Simulation summary

Formula	Space group	Method	Remark	Result
tetragonal Lu4SiSe3	I4/mmm, No. 139	DFT-PBEsol	-	volume of the unit cell 347.1 Å³; number of formula units Z 2; volume per atom 21.69 Å³
orthorhombic Au3Li4	Immm, No. 71	DFT-r2SCAN	-	conventional cell volume (14 atoms) 207.9 Å³; volume per atom 14.85 Å³
hexagonal Pd2Ge	P-62m	AM05	-	unit cell volume (Z = 3) 131.9 Å³
trigonal InAuPdSb	P3m1, No. 156	PET-OMat-S (machine-learned potential)	-	unit-cell volume (Z = 1) 88.65 Å³; volume per atom 22.16 Å³
antifluorite Li2Te	Fm-3m	optB88-vdW	-	cell volume V 282.5 Å³; number of atoms in the cell 12
rhombohedral Sr14Sn3As12	R3, No. 146	DFT-r2SCAN	-	cell volume V (hexagonal axes) 2593 Å³; number of atoms in the cell 87; volume per atom 29.80 Å³
delta-NbNi3	-	DFT-PBE	-	unit cell volume (8 atoms) 98.96 Å³
tetragonal SrTiRh	P4/nmm, No. 129	DFT-r2SCAN	-	unit-cell volume 158.4 Å³; number of atoms in the cell 6; volume per atom 26.40 Å³
Ti2SiGe	Pmmm	DFT-PBE	-	volume of the conventional unit cell (4 atoms) 61.81 Å³
orthorhombic Hf2TaNbSi2	Immm, No. 71	HISS	-	unit cell volume (12 atoms) 211.5 Å³
orthorhombic PuFeGeH2	Cmcm, No. 63	DFT-r2SCAN	-	unit-cell volume (20 atoms) 241.2 Å³; volume per atom 12.06 Å³
2H-WSSe	-	PET-OMAD-S+D3(BJ) (machine-learned potential)	-	unit cell volume (Z = 2) 105.6 Å³
C15 PuAl2	-	DFT-PBEsol	not the ground state	cell volume V 460.3 Å³; number of formula units Z 8; volume per atom 19.18 Å³
columbite-type magnesium niobate	-	SevenNet-0+D3(BJ) (machine-learned potential)	-	conventional cell volume (Z = 4) 416.6 Å³
rock-salt GeC	Fm-3m	DFT-PBEsol	-	cell volume V 81.72 Å³; number of atoms in the cell 8; volume per atom 10.22 Å³
CaZn2F6	P-31m	r2SCAN+rVV10	-	unit-cell volume 115.2 Å³; number of formula units Z 1; volume per atom 12.80 Å³